First-principles data

Calculations on tetragonal Sr2Pd6As5 (I4/mmm, No. 139) with r2SCAN meta-GGA yield a volume of the unit cell of 497.6 Å³ and a number of atoms in the cell of 26.
Calculations on Ga7P2N4Sb (R3m) with HSE12s yield a unit cell volume (hexagonal axes) of 674.2 Å³, a number of formula units Z of 3 and a volume per atom of 16.05 Å³.
With Hartree-Fock, we obtain for Cd2Hg2SeS2Te (Pm) a cell volume V of 248.3 Å³ and a number of atoms in the cell of 8.
Calculations on trigonal CaSn2 (P-3m1, No. 164) with HISS yield a volume of the conventional unit cell (Z = 1) of 91.69 Å³.
With MACE-MPA-0 (machine-learned potential), we obtain for monoclinic La2RuRh3Si2P2 (C2, No. 5) a volume of the unit cell (20 atoms) of 344.2 Å³.
Calculations on monoclinic YClBr2 (C2/m, No. 12) with HSE06+D3 yield a unit cell volume of 564.9 Å³, a number of formula units Z of 4 and a volume per atom of 35.30 Å³.
Calculations on monoclinic TaSi5C6 (Pm, No. 6) with MACE-MPA-0 (machine-learned potential) yield a volume of the conventional unit cell (12 atoms) of 134.8 Å³.
With SevenNet-l3i5 (machine-learned potential), we obtain for B27 TiSi a volume of the unit cell (Z = 4) of 119.4 Å³ and a volume per atom of 14.92 Å³.
Calculations on orthorhombic CdZn2Se3 (Imm2, No. 44) with DFT (PBE) yield a unit-cell volume of 306.1 Å³ and a number of formula units Z of 2.
Calculations on tetragonal ordered Mg0.6Hg0.4S0.8Se0.2 (I-4m2, No. 119) with PET-OMat-S (machine-learned potential) yield a cell volume V (20 atoms) of 505.3 Å³.
With DFT (PBE), we obtain for monoclinic Ge3SSeTe (Cm, No. 8) a conventional cell volume (12 atoms) of 293.0 Å³.
With MACE-MPA-0 (machine-learned potential), we obtain for Mo (Im-3m) a unit cell volume (2 atoms) of 31.29 Å³ and a volume per atom of 15.65 Å³.
Calculations on tetragonal CdF2 (P42/mnm, No. 136) with r2SCAN+rVV10 yield a volume of the unit cell of 90.36 Å³ and a number of atoms in the cell of 6.
With r2SCAN+U, we obtain for monoclinic CaCrO(PO4) (C2/c, No. 15) a cell volume of 359.0 Å³, a number of formula units Z of 4 and a volume per atom of 11.22 Å³.
Calculations on tetragonal Ga2AlP3 (I-4m2, No. 119) with AM05 yield a unit cell volume of 247.5 Å³ and a number of formula units Z of 2.
Calculations on monoclinic Ba2Ir3O8 (C2/m, No. 12) with PET-OMat-S (machine-learned potential) yield a unit-cell volume (Z = 2) of 406.7 Å³ and a volume per atom of 15.64 Å³.
With SOGGA, we obtain for rhombohedral In2Ga3N3Sb2 (R3m, No. 160) a unit cell volume (hexagonal axes, Z = 3) of 532.7 Å³.
With DFT (PBEsol), we obtain for hexagonal La2SSe2 (P-6m2, No. 187) a cell volume (5 atoms) of 169.3 Å³ and a volume per atom of 33.86 Å³.
Calculations on orthorhombic Lu2NiIrAl4 (Amm2, No. 38) with DFT (PBEsol) yield a cell volume (Z = 2) of 276.0 Å³ and a volume per atom of 17.25 Å³.
With r2SCAN meta-GGA, we obtain for hexagonal LiHf4B6 (P-6m2, No. 187) a conventional cell volume of 134.3 Å³, a number of formula units Z of 1 and a volume per atom of 12.21 Å³.
With DFT (PBEsol), we obtain for monoclinic La4Ru4AlGa (C2, No. 5) a conventional cell volume of 424.0 Å³, a number of formula units Z of 2 and a volume per atom of 21.20 Å³.
With r2SCAN meta-GGA, we obtain for orthorhombic BaH2 a cell volume (Z = 4) of 222.0 Å³.
With MS2, we obtain for trigonal CsTa3O6(SeO3)2 (P-3m1, No. 164) a volume of the conventional unit cell of 286.2 Å³ and a number of formula units Z of 1.
With rev-vdW-DF2, we obtain for orthorhombic CrGaS2Br2 (Pmm2, No. 25) a unit cell volume (Z = 1) of 136.3 Å³.
With SevenNet-0 (machine-learned potential), we obtain for Ir3Sn4 (P-1) a volume of the unit cell of 143.9 Å³, a number of formula units Z of 1 and a volume per atom of 20.55 Å³.
With DFT (PBEsol), we obtain for orthorhombic BaIrS2 (Cmcm, No. 63) a unit cell volume of 381.4 Å³ and a number of atoms in the cell of 16.
With MACE-MPA-0 (machine-learned potential), we obtain for Sn4Sb2BrCl (P2/m) a volume of the conventional unit cell of 251.0 Å³ and a number of formula units Z of 1.
With DFT (PBE), we obtain for trigonal HfZrCN (P3m1, No. 156) a cell volume of 49.65 Å³ and a number of atoms in the cell of 4.
With WC, we obtain for WCoCuAl (P4mm) a unit cell volume of 50.68 Å³ and a number of formula units Z of 1.
With r2SCAN+D3(BJ), we obtain for Ti2Se5S (Pm) a conventional cell volume of 167.9 Å³ and a number of formula units Z of 1.
Calculations on LiCaHg (Pnma) with r2SCAN meta-GGA yield a unit cell volume (Z = 4) of 299.2 Å³.
Calculations on tetragonal ordered CuIn0.5Ga0.5Te2 (I-4, No. 82) with PBE+D3(BJ) yield a unit cell volume of 453.4 Å³ and a number of atoms in the cell of 16.